Calculated properties

[r2SCAN] CeIrAl (Pnma): ΔE_f = -0.9 eV atom⁻¹
[r2SCAN+rVV10] Cl3Mn (R-3c): ΔE_f = -1.3 eV atom⁻¹
[r2SCAN] Ag9Al8Ca2 (R-3m): ΔE_f = -0.2 eV atom⁻¹
[PBEsol] Ge2LuNi2 (I4/mmm): ΔE_f = -0.7 eV atom⁻¹
[PBEsol] L12 Rh3Ti: ΔE_f = -0.6 eV atom⁻¹
[r2SCAN+U] Rb2KCrO4 (P-1): ΔE_f = -2.0 eV atom⁻¹
[r2SCAN+rVV10] NiTe4 (I-4m2): ΔE_f = 0.0 eV atom⁻¹
[r2SCAN] BeCl2 (I-43d): ΔE_f = -1.6 eV atom⁻¹; vs observed: BeCl2 (phase not stated): formation enthalpy -118.5 kcal/mol, or -1.713 eV/atom (298 K)
[PBEsol] In2LiMg2 (Cmcm): ΔE_f = -0.2 eV atom⁻¹
[r2SCAN+rVV10] Pb2CdWO6 (Cm): ΔE_f = -1.8 eV atom⁻¹
[r2SCAN+rVV10] BiNaS2 (Fd-3m): ΔE_f = -0.9 eV atom⁻¹
[r2SCAN+rVV10] AgInS4Zn2 (I-4): ΔE_f = -0.8 eV atom⁻¹
[HSE06] AuCaH (P4/nmm): ΔE_f = -0.6 eV atom⁻¹
[r2SCAN+rVV10] AlBa3IS4 (Ima2): ΔE_f = -2.1 eV atom⁻¹
[revPBE] GeSiW (I4mm): ΔE_f = -0.1 eV atom⁻¹
[r2SCAN] TiTeSe (P-3m1): ΔE_f = -1.0 eV atom⁻¹
[r2SCAN+rVV10] Br2O4S (Fdd2): ΔE_f = -0.6 eV atom⁻¹
[r2SCAN] AcI2La (P-3m1): ΔE_f = -1.2 eV atom⁻¹
[r2SCAN+rVV10] AuCl3Cs4 (P4/mmm): ΔE_f = -1.8 eV atom⁻¹
[r2SCAN] As9Ca (R-3m): ΔE_f = 0.0 eV atom⁻¹
[r2SCAN] Lu2Ni2Sn (P4/mbm): ΔE_f = -0.6 eV atom⁻¹
[r2SCAN] CrLa2MgO6 (P-1): ΔE_f = -3.2 eV atom⁻¹
[r2SCAN] NaSbSeTe (Pm): ΔE_f = -0.7 eV atom⁻¹
[r2SCAN] N4SSc5 (R-3m): ΔE_f = -2.1 eV atom⁻¹